amorphous Sn₁₆.₂Al₁₂.₉In₇.₇O₆₃.₂ by r²SCAN+rVV10 (remark: a learned potential made the glass) => density 5.61 g/cm³